First-principles data

Formula  Space group  Functional  Remark  Result
monoclinic CdHgZn$_{2}$Se$_{4}$ (cadmium mercury zinc selenide)  Cm, #8  Stillinger-Weber (force field)  -  volume of the conventional unit cell (16 atoms) 403.2 Å³
orthorhombic KLi$_{2}$Bi intermetallic  Pmmn, #59  GGA-PBE  -  volume of the conventional unit cell 237.8 Å³; number of atoms in the cell 8
trigonal ordered InP$_{0.75}$Sb$_{0.25}$  P3m1, #156  DFT-LDA  -  volume of the conventional unit cell 213.6 Å³; number of atoms in the cell 8
tetragonal Eu$_{2}$VO$_{3}$Br  P4/nmm, #129  GGA-PBE  -  volume of the conventional unit cell 248.8 Å³; number of formula units Z 2
tetragonal MnFe$_{3}$Co$_{3}$Pt intermetallic  P4mm, #99  DFT-LDA  not the ground state; doubtful  volume of the conventional unit cell 84.96 Å³; number of formula units Z 1; volume per atom 10.62 Å³
rhombohedral CdZn$_{3}$S$_{2}$Se$_{2}$  R3m, #160  Stillinger-Weber (force field)  -  volume of the conventional unit cell (hexagonal axes) 539.2 Å³; number of atoms in the cell 24
rhombohedral Li$_{2}$CaAg$_{2}$Sb$_{2}$ (lithium calcium silver antimonide)  R-3m, #166  GGA-PBEsol  -  volume of the conventional unit cell (hexagonal axes, Z = 3) 441.9 Å³
hexagonal Sc$_{4}$GaC$_{2}$Sb  P-6m2, #187  GGA-PBEsol  -  volume of the conventional unit cell 137.1 Å³; number of formula units Z 1; volume per atom 17.14 Å³
rhombohedral YGa$_{3}$O$_{6}$ (yttrium gallium oxide)  R3, #146  GGA-PBE  -  volume of the conventional unit cell (hexagonal axes) 332.3 Å³; number of atoms in the cell 30
V2CrNi9  P4/mmm  r²SCAN  -  volume of the conventional unit cell 131.9 Å³; number of atoms in the cell 12; volume per atom 10.99 Å³
orthorhombic Gd$_{3}$FeO$_{6}$ (gadolinium iron oxide)  Cmc2$_{1}$, #36  r2SCAN+rVV10  -  volume of the conventional unit cell (Z = 4) 550.0 Å³
CdBe2Te3  Fdd2  r2SCAN+rVV10  -  volume of the conventional unit cell (Z = 16) 2500 Å³; volume per atom 26.04 Å³